Computed values

Within DFT (r2SCAN), YSc2In (space group P4/mmm) is found to have a unit cell volume (Z = 1) of 100.7 Å³. Sc₂HfN₂ (space group R3̄m, #166) was studied in PET-MAD-S 1.6 (machine-learned potential), where its unit cell volume (hexagonal axes) equals 210.5 Å³ and its number of formula units Z equals 3. Within HSE06+D3, BaSr₂H₆ (space group P3̄m1, #164) is found to have a unit cell volume (Z = 1) of 155.4 Å³. Within DFT (r2SCAN), Cs2NaLaP2 (space group Ibam) is found to have a unit cell volume (24 atoms) of 870.5 Å³. TeS2 (space group P-3m1) was studied in HSE06+D3, where its unit cell volume equals 74.20 Å³ and its number of formula units Z equals 1. Within DFT-PBE, AgTe (space group Fm-3m) is found to have a unit cell volume of 200.4 Å³, a number of formula units Z of 4 and a volume per atom of 25.05 Å³. Y₄Ni₁₀Ga₂₁ (space group C2/m, #12) was studied in DFT (r2SCAN), where its unit cell volume (70 atoms) equals 1058 Å³. Within GFN1-xTB (tight binding), CSi9 (space group I-4) is found to have a unit cell volume of 385.5 Å³ and a number of formula units Z of 2.